DFT results

Q: What does rev-vdW-DF2 give for FNO4S (P1, No. 1)?
A: The conventional cell volume is 96.88 Å³ and the number of formula units Z is 1.

Q: What does MACE-MPA-0 (machine-learned potential) give for PdPtSn4 (P4/mmm)?
A: The conventional cell volume (6 atoms) is 142.2 Å³ and the volume per atom is 23.71 Å³.

Task: estimate the r2SCAN meta-GGA result for Ga3La2Pt4Zn (P-4m2, No. 115).
Answer: conventional cell volume 194.0 Å³, number of atoms in the cell 10 and volume per atom 19.40 Å³

Q: What does r2SCAN+SOC give for O2Ru2S4Sr (C2, No. 5)?
A: The conventional cell volume is 340.7 Å³ and the number of formula units Z is 2.